Calculated properties

crystal  space group  system  theory  mean-field Néel temperature from the magnetic force theorem [K]
CsFeO<sub>2</sub>  I-42d, #122  transition: Néel  PBE force theorem, mean field  2507
pyrophanite (manganese(II) titanate)  -  transition: Néel  PBE force theorem, mean field  230